Simulation summary

rock-salt manganese mononitride (Fm-3m), 600 K by DFT-r2SCAN → cubic force at classical thermal amplitudes (% of harmonic) 24, four-phonon share of heat-carrying phonon scattering in per cent 11, 100 × κ_C/(κ_P + κ_C) 2